Computed values

Task: estimate the r2SCAN+rVV10 result for AuF (space group Pnma).
Answer: colour CIELAB (L*) 66, colour CIELAB (a*) 1, colour CIELAB (b*) 2 and colour CIELAB (C*) 2

Q: What does r²SCAN give for Ga<sub>2</sub>Ta<sub>5</sub>Sb (space group Fmmm)?
A: The reflectance (450 nm) is 49 %, the reflectance (550 nm) is 52 %, the reflectance (633 nm) is 53 % and the reflectance (650 nm) is 53 %.

Task: estimate the rMS-RPBEl result for Ni<sub>2</sub>PdPt<sub>2</sub>Fe<sub>2</sub> (100) (space group C2/m) (slab thickness = 8.1 Å).
Answer: density of states within about 0.2 eV of the Fermi level 0.763 states/eV per atom, spin polarisation near the Fermi level -56.51 % and largest spin moment on one atom 3.208 μB

Task: estimate the r²SCAN result for sodalite-type tetracalcium trialuminate.
Answer: band edge's slope at 300 K (valence edge at a fixed lattice) 0.49 meV/K, band edge's zero point shift (valence edge at a fixed lattice) 636 meV and band edge's shift at 300 K (valence edge at a fixed lattice) 739 meV

Task: estimate the r²SCAN result for AuSc<sub>3</sub>Si<sub>3</sub> (space group C2/m).
Answer: permittivity at 633 nm (ε1) 7.2 and permittivity at 633 nm (ε2) 17

Task: estimate the r2SCAN+rVV10 result for PrTl<sub>2</sub>KI<sub>6</sub> (space group R3) (remark: 4f levels left out).
Answer: energy above hull 69 meV/atom, density 4.81 g/cm³ and formation energy with spin-orbit coupling -1.208 eV/atom

Q: What does r²SCAN give for GaZn<sub>2</sub>Rh<sub>5</sub>B<sub>2</sub> (space group P4/mbm)?
A: The reflectance (450 nm) is 47 %, the reflectance (550 nm) is 47 %, the reflectance (633 nm) is 48 % and the reflectance (650 nm) is 49 %.

Task: estimate the r²SCAN result for SrSiTeO<sub>6</sub> (space group P-31c).
Answer: energy above hull 8 meV/atom, cohesive energy 5.17 eV/atom, density 4.88 g/cm³ and formation energy with spin-orbit coupling -2.299 eV/atom